{"formula": "NbSn2S4Se2", "sg": "C2/m", "case": "isolated sheet, 2 layers", "xc": "r2SCAN+D3(BJ)", "energy of cleavage [J m-2]": 0.32}
{"formula": "gallium monochloride", "sg": "C2/m", "case": "isolated sheet, 3 layers", "xc": "r2SCAN+D4", "energy of cleavage [J m-2]": 0.20}